We ran r2SCAN meta-GGA on La2Pt3AuGe4 (P-4m2) and found that its absorption of a small sphere in water (400 to 700 nm) is 20 μm²/μm³ and its absorption of a small sphere in water (700 to 1350 nm) is 7.4 μm²/μm³. When amorphous Si50La40B10 oxide is calculated with r2SCAN+rVV10 (remark: a learned potential made the glass), the density is 4.28 g/cm³.